Computed values

HSE06 hybrid DFT run on SrCaNi2O4 (I4/mmm, tetragonal) finished: maximum spin magnetic moment on a single atom = 0.001 Bohr magnetons
HSE06 hybrid DFT run on Sc2MnTeO8 (Cmmm, orthorhombic), spins alternating (110) planes finished: maximum spin magnetic moment on a single atom = 3.012 Bohr magnetons, median optical excitation energy = 7.837 eV
PBEsol+SOC run on Li3NpO4 (Fmmm, orthorhombic) (remark: doubtful: the moment doesn't fit the electron count, so bands are partly filled on this k-mesh) finished: maximum spin magnetic moment on a single atom = 1.806 Bohr magnetons, maximum absolute m_orb over all atomic sites = 1.493 Bohr magnetons
mTASK run on O (P42/mnm, tetragonal), at 3 GPa finished: maximum spin magnetic moment on a single atom = 0.848 Bohr magnetons